Compound, Symmetry, Method, (ρλ)_max (worst transport axis) [×10⁻¹⁶ Ω m²]
intermetallic La2IrAuZn4, "Amm2, no. 38", r2SCAN, 23.5
intermetallic WNi2Cu, "P4/mmm, no. 123", r2SCAN, 10.3